SrMgNi4 in F-43m was studied in r2SCAN meta-GGA, where its mean local plus induced spin moment per Ni atom equals 0.36 μ_B.
La6RhO12 in R-3 was studied in r2SCAN meta-GGA, where its mean local plus induced spin moment per Rh atom equals 3 μ_B.
Within r2SCAN meta-GGA, AlZnV2 in No. 123 (remark: The state that began with all its spins parallel has lost its moments, and lies 133 meV per spin above this order in r2SCAN, which is far less than parallel spins do in the model. So its spins don't follow the model, and none of these values can be relied on) is found to have a mean local plus induced spin moment per V atom of 1.71 μ_B.
Within r2SCAN meta-GGA, infinite-layer NiLaO2 is found to have a mean local plus induced spin moment per Ni atom of 0.89 μ_B.
Within r²SCAN+rVV10, AgSeS2O8 in No. 12 is found to have a mean local plus induced spin moment per Se atom of 1 μ_B.
PdTi6Ge in No. 200 was studied in r2SCAN meta-GGA, where its mean local plus induced spin moment per Ti atom equals 0.09 μ_B.
MnNi2SbO6 in No. 1 was studied in r²SCAN+U, where its mean local plus induced spin moment per Mn atom equals 4 μ_B.
Within r2SCAN meta-GGA, Fr3Ru2O8 in R-3m is found to have a mean local plus induced spin moment per Ru atom of 1.49 μ_B.
Zr2CoSrN4 in No. 63 was studied in r2SCAN meta-GGA, where its mean local plus induced spin moment per Co atom equals 2.55 μ_B.
V2MoRh in P4/mmm was studied in r2SCAN meta-GGA, where its mean local plus induced spin moment per V atom equals 0.49 μ_B.
TiCrBiO6 in No. 102 was studied in r²SCAN+U, where its mean local plus induced spin moment per Cr atom equals 3 μ_B.
RuNiCa2O6 in No. 12 was studied in r2SCAN meta-GGA, where its mean local plus induced spin moment per Ni atom equals 1.77 μ_B and its mean local plus induced spin moment per Ru atom equals 2.21 μ_B.
Within r2SCAN meta-GGA, TiNi3S4 in No. 215 (remark: With all its spins parallel, the crystal lies 19 meV per spin above this order in r2SCAN, which is far more than in the model. So its spins don't follow the model, and none of these values can be relied on) is found to have a mean local plus induced spin moment per Ni atom of 1.07 μ_B.
Within r²SCAN+U+rVV10, MnIn6Cl8 in R-3 is found to have a mean local plus induced spin moment per Mn atom of 5 μ_B.
Within r²SCAN+rVV10, TcNaRbBr6 in No. 163 is found to have a mean local plus induced spin moment per Tc atom of 3 μ_B.
Cu2Sr3O4Cl2 in No. 139 was studied in r2SCAN meta-GGA, where its mean local plus induced spin moment per Cu atom equals 0.59 μ_B.
TiFeMgO4 in No. 76 was studied in r²SCAN+U, where its mean local plus induced spin moment per Fe atom equals 4 μ_B.
Within r2SCAN meta-GGA, ZrVSn in P4/nmm (remark: The state that began with all its spins parallel has lost its moments, and lies 123 meV per spin above this order in r2SCAN, which is far less than parallel spins do in the model. So its spins don't follow the model, and none of these values can be relied on) is found to have a mean local plus induced spin moment per V atom of 1.51 μ_B.
CoNiZn2 in P4/mmm was studied in r2SCAN meta-GGA, where its mean local plus induced spin moment per Co atom equals 0.96 μ_B.
RhGeO4 in Cmmm was studied in r2SCAN meta-GGA, where its mean local plus induced spin moment per Rh atom equals 0.86 μ_B.
AuMgF6 in No. 148 was studied in r2SCAN meta-GGA, where its mean local plus induced spin moment per Au atom equals 1 μ_B.
NaFePO4F in No. 60 was studied in r²SCAN+U, where its mean local plus induced spin moment per Fe atom equals 5 μ_B.
Within r2SCAN meta-GGA, BiAlIrO6 in P-31c is found to have a mean local plus induced spin moment per Ir atom of 2.59 μ_B.
Within r²SCAN+U, Cr4Mn3AcO12 in No. 204 is found to have a mean local plus induced spin moment per Mn atom of 4 μ_B and a mean local plus induced spin moment per Cr atom of 3 μ_B.
Within r²SCAN+U, MnBi3O6 in No. 36 is found to have a mean local plus induced spin moment per Mn atom of 4 μ_B.
La4CoPd in C2/c was studied in r2SCAN meta-GGA, where its mean local plus induced spin moment per Co atom equals 0.04 μ_B.
Within r²SCAN+U, AlMnF5 in No. 15 is found to have a mean local plus induced spin moment per Mn atom of 5 μ_B.
CaMnAl9 in P63/mmc was studied in r2SCAN meta-GGA (remark: With all its spins parallel, the crystal lies 42 meV per spin above this order in r2SCAN, which is far more than in the model. So its spins don't follow the model, and none of these values can be relied on), where its mean local plus induced spin moment per Mn atom equals 1.55 μ_B.
Within r²SCAN+U, RuCoAsO6 in No. 163 is found to have a mean local plus induced spin moment per Co atom of 3 μ_B and a mean local plus induced spin moment per Ru atom of 3 μ_B.
CsCrSn2Br8 in P-1 was studied in r²SCAN+U+rVV10, where its mean local plus induced spin moment per Cr atom equals 3 μ_B.
PdBa2TeO6 in No. 12 was studied in r2SCAN meta-GGA, where its mean local plus induced spin moment per Pd atom equals 2 μ_B.
TiMgF5 in No. 15 was studied in r²SCAN+U, where its mean local plus induced spin moment per Ti atom equals 1 μ_B.